DFT results

Compound	Space group	Functional	Result
AgSbTe2 (silver antimony telluride)	R-3m	DFT-r2SCAN	unit cell volume (hexagonal axes, 12 atoms) 339.8 Å³
LuSc2Co3C6	C2	MACE-MPA-0 (machine-learned potential)	volume of the unit cell (24 atoms) 261.1 Å³
CsPd3Tl2Pb3	P3m1	DFT-r2SCAN	unit cell volume 271.1 Å³; number of atoms in the cell 9; volume per atom 30.12 Å³
Al2Rh	P4/mmm	DFT-PBE	unit cell volume (Z = 1) 51.03 Å³
RbPbTbCl6	P-31c	r²SCAN+rVV10	unit cell volume (Z = 2) 606.8 Å³
CdZn2P2	P-3m1	r²SCAN+rVV10	volume of the conventional unit cell (Z = 1) 89.70 Å³
Pb (metallic lead)	I4_1/amd	PW91	unit-cell volume (4 atoms) 131.7 Å³; volume per atom 32.93 Å³
Ta2Hf3VC3	P3m1	BEEF-vdW	cell volume V 131.6 Å³; number of atoms in the cell 9; volume per atom 14.62 Å³
Sc4NiPt3Pd4Zn2Cd2	Fmm2	DFT-r2SCAN	unit cell volume 1035 Å³; number of formula units Z 4
K2Tb2ZrS6	C2/m	r²SCAN+rVV10	unit-cell volume 587.4 Å³; number of atoms in the cell 22
Ca2Cu3O4Br2	I4/mmm	r²SCAN+U	cell volume V (22 atoms) 370.0 Å³
Th3Pd5	P-62m	DFT-r2SCAN	cell volume 175.0 Å³; number of formula units Z 1
CaLa2NiPt8	R-3m	DFT-r2SCAN	unit cell volume (hexagonal axes, Z = 3) 673.2 Å³; volume per atom 18.70 Å³
NaTmF4	I4_1/amd	DFT-r2SCAN	unit cell volume 299.0 Å³; number of atoms in the cell 24; volume per atom 12.46 Å³
WMoSe4	P-6m2	rev-vdW-DF2	volume of the unit cell 123.3 Å³; number of formula units Z 1
A15 Mo3Ge	Pm-3n	vdW-DF	cell volume (Z = 2) 126.7 Å³; volume per atom 15.83 Å³
TaNbP2	Imm2	revPBE	unit-cell volume 128.9 Å³; number of formula units Z 2; volume per atom 16.11 Å³
sulvanite-type copper tantalum sulfide	P-43m	DFT-PBEsol	conventional cell volume 160.3 Å³; number of formula units Z 1
TiNbN	P4/nmm	DFT-PBEsol	unit cell volume 74.86 Å³; number of atoms in the cell 6; volume per atom 12.48 Å³
Na2H4O2BrI	Pmm2	MACE-MPA-0 (machine-learned potential)	cell volume 183.3 Å³; number of formula units Z 1
La3Al11	Immm	DFT-r2SCAN	unit cell volume (28 atoms) 587.7 Å³
Cd7S4Se3	Imm2	DFT-HSE06	volume of the unit cell 754.1 Å³; number of formula units Z 2
Cs2ZnF5	P4/mmm	HSE03	unit cell volume 175.5 Å³; number of atoms in the cell 8
K2Re3S6	C2/c	r²SCAN+rVV10	unit cell volume (Z = 8) 1883 Å³
Ta4Pt3S16	C2/m	r²SCAN+rVV10	conventional cell volume 890.6 Å³; number of atoms in the cell 46; volume per atom 19.36 Å³
NaLi3Cl4	I-42m	HSEsol	cell volume 351.4 Å³; number of formula units Z 2
TlCrO2	R-3m	DFT-r2SCAN	volume of the unit cell (hexagonal axes, Z = 3) 157.8 Å³
MgCd3SeTe3	Pmm2	optPBE-vdW	cell volume V 273.3 Å³; number of atoms in the cell 8; volume per atom 34.17 Å³
K2PbCl6	P-3m1	PET-OMat-S (machine-learned potential)	volume of the unit cell (9 atoms) 297.5 Å³
SrYAgSe3	Cmcm	DFT-PBEsol	unit cell volume (Z = 4) 590.8 Å³
Cu3AgIn5	I-4m2	DFT-r2SCAN	volume of the conventional unit cell (18 atoms) 364.0 Å³
Nb6PtAg	Pm-3	mBEEF	unit cell volume (8 atoms) 136.9 Å³